* NbCoNO (P4/nmm): LDA cell volume 72.11 Å³, number of atoms in the cell 8
* YRu3AlSi (P63/mmc): MACE-MPA-0 (machine-learned potential) unit cell volume (12 atoms) 198.4 Å³
* Pb2AlTaO6 (P4/mmm): PBE cell volume V 125.7 Å³, number of atoms in the cell 10
* Cu3SbTe4 (I-42m, no. 121): r2SCAN unit cell volume 446.4 Å³, number of formula units Z 2, volume per atom 27.90 Å³
* KLiMnCl6 (P312, no. 149): r2SCAN conventional cell volume 235.9 Å³, number of formula units Z 1
* ordered W0.5Mo0.5 (Cmmm, no. 65): AM05 unit-cell volume 61.86 Å³, number of atoms in the cell 4
* Co8Ge (I4/mmm): r2SCAN cell volume V 200.7 Å³, number of formula units Z 2
* alpha-Ga2O3: r2SCAN cell volume (hexagonal axes, 30 atoms) 289.2 Å³